Calculated properties

According to r²SCAN+rVV10 with HSE06 band edges, La2O2Te(101) (I4/mmm)/HfO2(111) (Fm-3m), lattice match 2 has a valence offset (film less substrate) of 3.42 eV and a conduction offset (film less substrate) of 0.610 eV. According to r²SCAN+rVV10 with dielectric-dependent hybrid r²SCAN band edges, InN(10-10) (P63mc)/SrTiO3(100) (Pm-3m) (remark: this method missed its lab check) has a valence offset (film less substrate) of 0.88 eV and a conduction offset (film less substrate) of -2.07 eV. At the r²SCAN+rVV10 with HSE06 band edges level, Si3Ge(210) (P-4m2) [diamond structure (310)]/BiInO3(100) (Pna21) shows a valence offset (film less substrate) of 2.48 eV. At the r²SCAN+rVV10 with HSE06 band edges level, MgAs4(103) (P41212)/Cu2ZnSnS4(100) (I-4) shows a valence offset (film less substrate) of 0.355 eV and a conduction offset (film less substrate) of 0.428 eV. According to r²SCAN+rVV10 with HSE06 band edges, CdSnP2(110) (I-42d)/Rb2S5(001) (P212121) has a valence offset (film less substrate) of 1.04 eV and a conduction offset (film less substrate) of -0.517 eV. According to r²SCAN+rVV10 with HSE06 band edges, KNO3(11-20) (R3m)/Na2Se(111) (Fm-3m) has a valence offset (film less substrate) of -3.12 eV and a conduction offset (film less substrate) of -1.02 eV. At the r²SCAN+rVV10 with HSE06 band edges level, Li2Se(111) (Fm-3m)/Si(111) (Fd-3m) shows a valence offset (film less substrate) of -2.08 eV and a conduction offset (film less substrate) of 0.478 eV. At the r²SCAN+rVV10 with HSE06 band edges level, ZnS(110) (F-43m)/BiFeO3(11-20) (R3c) shows a valence offset (film less substrate) of 0.865 eV and a conduction offset (film less substrate) of 0.889 eV. According to r²SCAN+rVV10 with HSE06 band edges, Pnma Sb2S3(100) on F-43m YNiBi(110) has a valence offset (film less substrate) of -1.10 eV and a conduction offset (film less substrate) of 0.47 eV. According to r²SCAN+rVV10 with HSE06 band edges, KCl(100) (Fm-3m)/BAsO4(100) (I-4) has a valence offset (film less substrate) of 3.96 eV and a conduction offset (film less substrate) of 3.81 eV. At the r²SCAN+rVV10 with HSE06 band edges level, RbF(100) (Fm-3m)/BaMoO4(001) (I41/a) shows a valence offset (film less substrate) of -0.872 eV and a conduction offset (film less substrate) of 1.35 eV. At the r²SCAN+rVV10 level, AlInAs2(112) (P-4m2) [zincblende (110)]/CdSnP2(110) (I-42d), lattice match 2 (remark: not checked against measurements) shows a valence offset (film less substrate) of 0.14 eV and a conduction offset (film less substrate) of 0.44 eV.